Calculated properties

Task: estimate the DFT-r2SCAN result for a (101)-oriented MgPd5Te surface [P4/mmm, #123] (top layer half a plane of Pd, then Pd and Pd).
Answer: outward relaxation of surface Pd atoms relative to the slab center -0.25 Å

Q: What does DFT-r2SCAN give for the (010) surface of Zn2GeAs3 [Cc] (ending in half a plane of Zn2As2 over ZnGeAs2)?
A: The outward relaxation of surface As atoms relative to the slab center is -0.27 Å and the outward relaxation of surface Zn atoms relative to the slab center is -0.47 Å.

Q: What does r2SCAN+rVV10 give for the (0001) surface of TlNdTe2 [R-3m] (ending in half a plane of Tl over Te)?
A: The outward relaxation of surface Tl atoms relative to the slab center is -0.38 Å.

Q: What does DFT-r2SCAN give for a (10-11)-oriented SrAl2Ge2 surface [P-3m1, #164] (top layer Al, then Ge)?
A: The outward relaxation of surface Al atoms relative to the slab center is -0.39 Å.

Task: estimate the DFT-r2SCAN result for a (0001)-oriented NaNbS2 surface [P6_3/mmc, #194] (top layer half a plane of Na, then S) (remark: The ionisation energy lies outside the usual range, so it may be wrong).
Answer: outward relaxation of surface Na atoms relative to the slab center -0.21 Å

Task: estimate the DFT-r2SCAN result for a (110)-oriented Co4Ni surface [I4/m, #87] (top layer half a plane of Ni, then Co).
Answer: outward relaxation of surface Ni atoms relative to the slab center -0.14 Å

Q: What does DFT-r2SCAN give for a (001)-oriented CrB-type HfAl surface (top layer HfAl, then HfAl)?
A: The outward relaxation of surface Hf atoms relative to the slab center is -0.18 Å and the outward relaxation of surface Al atoms relative to the slab center is 0.12 Å.

Q: What does DFT-r2SCAN give for the (010) surface of K3AuSn4 [Pmmn] (ending in K over Sn)?
A: The outward relaxation of surface K atoms relative to the slab center is -0.35 Å.

Q: What does r2SCAN+rVV10 give for the (010) surface of Pb6S5 [C2/m] (ending in half a plane of Pb2S over Pb2S and S)?
A: The outward relaxation of surface S atoms relative to the slab center is 0.01 Å and the outward relaxation of surface Pb atoms relative to the slab center is -0.14 Å.

Q: What does DFT-r2SCAN give for the (110) surface of Ag3Hf2F14 [P-1] (ending in F over Ag)?
A: The outward relaxation of surface F atoms relative to the slab center is 0.05 Å.

Task: estimate the DFT-r2SCAN result for the (110) face of FeSi (iron monosilicide) [Pm-3m, #221] (top layer FeSi, then FeSi).
Answer: outward relaxation of surface Fe atoms relative to the slab center -0.07 Å and outward relaxation of surface Si atoms relative to the slab center 0.07 Å

Q: What does DFT-r2SCAN give for the (11-1) face of V2S3 (vanadium(III) sulfide) [P-1, #2] (top layer 3 S, then 4 V)?
A: The outward relaxation of surface S atoms relative to the slab center is 0.04 Å.

Q: What does DFT-r2SCAN give for a (10-10)-oriented Ni3Sn-type La3Al surface (top layer 2 La, then Al)?
A: The outward relaxation of surface La atoms relative to the slab center is -0.13 Å.

Q: What does DFT-r2SCAN give for a (111)-oriented L12 trinickel aluminide surface (top layer Ni3Al, then Ni3Al)?
A: The outward relaxation of surface Al atoms relative to the slab center is 0.05 Å and the outward relaxation of surface Ni atoms relative to the slab center is -0.06 Å.

Task: estimate the r2SCAN+rVV10 result for a (110)-oriented K4ZnBi2 surface [C222_1, #20] (top layer half a plane of K, then K).
Answer: outward relaxation of surface K atoms relative to the slab center -0.07 Å

Task: estimate the DFT-r2SCAN result for the (010) surface of Cu2GeO3 [Cc] (ending in O over Cu).
Answer: outward relaxation of surface O atoms relative to the slab center -0.30 Å